DFT results

Compound	Space group	System	Theory	Remark	Result
CaAu$_6$	C2/c	(100) slab	DFT-r2SCAN	-	surface energy 0.90 J/m2
Pd$_2$InBi	P4/mmm	-	DFT-HSE06	-	theoretical band gap 0.00 eV
In$_{0.125}$Al$_{0.875}$As/GaAs$_{0.8125}$P$_{0.1875}$ on a (001) GaAs substrate	-	-	HSE06 with spin–orbit coupling	-	electron barrier from the first layer into the second -0.0452 eV; hole barrier from the first layer into the second -0.364 eV; theoretical first layer's gap 1.87 eV; theoretical second layer's gap 1.46 eV
TiAg$_3$	P6$_3$/mmc	under biaxial strain of +2% in the (0001) plane, other dimensions fixed	DFT-PBEsol	without LO-TO splitting	highest zone-center phonon frequency 197 cm-1
ordered InAs$_{0.25}$Sb$_{0.75}$	Pc	-	DFT-PBEsol	-	energy relative to the Pmm2 order -0.015 meV/atom
Ni5Cu6Zn	Cmmm	-	DFT-r2SCAN	-	field gradient Vzz (Zn) -0.29 ×10²¹ V/m²; field gradient's asymmetry (Zn) 0.11; quadrupole coupling size (Zn) 0.864 MHz; highest NQR line (Zn) 0.259 MHz
Hf$_2$Pt$_6$C	Fm$\bar{3}$m	-	DFT (LDA)	-	density of states within about 0.2 eV of the Fermi level 0.702 states/eV per atom
ScNbAl$_4$	F$\bar{4}$3m	-	DFT-r2SCAN	-	volume 16.7 Å³/atom
Ta$_4$N$_3$	I4/mmm	-	SG4	-	density of states within about 0.2 eV of the Fermi level 0.327 states/eV per atom
ZrGe$_3$	Cmcm	-	DFT-HSE06	-	lowest optical phonon at the zone centre (negative if imaginary) 35.47 cm⁻¹
PdGaAl	F$\bar{4}$3m	-	vdW-DF3-opt2	-	lowest optical phonon at the zone centre (negative if imaginary) 172.9 cm⁻¹
EuAl$_2$Ge$_2$	P$\bar{3}$m1	(10$\bar{1}$0) slab, terminated by AlGe over AlGe	DFT-r2SCAN	-	work function 5.05 eV
SrPd4Si	P6/mmm	(11-22) surface	DFT-r2SCAN	-	work function 3.84 eV
La2Pd3IrSn4	C222	Ni substituting for Pd (4-fold site), 1 in 9	DFT-r2SCAN	-	lattice constant a 6.423 Å; lattice constant b 6.438 Å; lattice constant c 10.82 Å; mean distance from the doped site to its 4 nearest neighbours 2.540 Å; change in volume per atom -0.768 %
ScRhIr6	Fm-3m	193Ir Mössbauer spectrum	DFT-r2SCAN	-	isomer shift against Ir metal (Ir) 0.41 mm/s
Y$_2$Ni$_2$Ge	C2/c	-	DFT-r2SCAN	-	bulk modulus 103 GPa
1L-Mo$_{0.25}$W$_{0.75}$S$_2$/1L-WSeS	-	-	r²SCAN+rVV10 with HSE06 band edges	this method failed a lab check: barrier for holes	hole barrier from the lower sheet into the upper 0.048 eV
delafossite AgAlO2	R-3m	O vacancy	r²SCAN with HSE06 band edges	further charges may be stable	transition level above valence band (+2/+1) 1.09 eV; transition level below conduction band (+2/+1) 1.71 eV; transition level above valence band (+1/0) 1.63 eV; transition level below conduction band (+1/0) 1.17 eV
GaSiPS	P3m1	-	r²SCAN+rVV10	-	mean electron effective mass 0.48 m_e
Sc$_6$IrGe$_2$	P$\bar{6}$2m	-	DFT-r2SCAN	-	states at the Fermi level 0.66 per eV per atom
CaAu3Ga	Pa-3	-	DFT-r2SCAN	-	interband ε2 (0.5 eV) 71; interband ε2 (0.75 eV) 53; interband ε2 (1 eV) 55; interband ε2 (1.25 eV) 53; interband ε2 (1.5 eV) 39; interband ε2 (2 eV) 22
CdHgZn2Te2Se2	P1	on the lattice of MgHgZn2Te2Se2	DFT-r2SCAN	-	hole mass (harmonic mean over directions) 0.177 m_e
ZnSnTeO6	P-31c	-	DFT-r2SCAN	-	nearest neighbours (Te–O) 1.94 Å; nearest neighbours (Sn–O) 2.06 Å; nearest neighbours (Zn–O) 2.17 Å
BaSbF$_5$	Pbcm	holes	HSE06 with spin–orbit coupling	-	highest power factor over relaxation time (300 K) 5.4 ×10¹⁰ W/(m K² s)